arsenic(III) sulfide (As2S3) (Pnma) was studied in r2SCAN+D3(BJ), where its electron effective mass equals 0.36 m_e.
Within r2SCAN+rVV10, PuHBr2 (P63/mmc) is found to have an electron effective mass of 29.00 m_e.
Within r2SCAN+rVV10, Tl4Sc3USe8 (R-3m) is found to have an electron effective mass of 0.78 m_e.
Within r²SCAN, NaLiMgCl4 (Imma) is found to have an electron effective mass of 0.43 m_e.
VCaNaO4 (Cmcm) was studied in r²SCAN, where its electron effective mass equals 4.30 m_e.
HfTl2F6 (P-3m1) was studied in r²SCAN, where its electron effective mass equals 0.62 m_e.
Within r²SCAN, Ca2Mg4Se3S3 (P2/m) (1 + 1 superlattice) (remark: doubtful) is found to have an electron effective mass of 0.47 m_e.
CuBa2O2F (R-3m) was studied in r2SCAN+rVV10, where its electron effective mass equals 1.12 m_e.
Na3LiH4 (Cmmm) was studied in r²SCAN, where its electron effective mass equals 0.65 m_e.
Rh2NiNa2S6 (C2/m) was studied in r²SCAN, where its electron effective mass equals 1.20 m_e.
ZrCuLa3S7 (P63) ((10-10) plane strained biaxially by -2.4%) was studied in HSE, where its electron effective mass equals 0.74 m_e.
Within r²SCAN, NpNiSrS3 (Cmcm) is found to have an electron effective mass of 0.69 m_e.
Within r2SCAN+rVV10, Cs2PdH2 (Pnnm) is found to have an electron effective mass of 0.62 m_e.
ordered RbAl0.5Ga0.5Si0.5Ge0.5 (Cm) was studied in HSE (remark: doubtful), where its electron effective mass equals 0.26 m_e.
barium disulfide (BaS2) (C2/c) was studied in r2SCAN+rVV10, where its electron effective mass equals 0.50 m_e.
Within HSE, LiNbO3-type MgTiO3 (R3c) is found to have an electron effective mass of 1.70 m_e.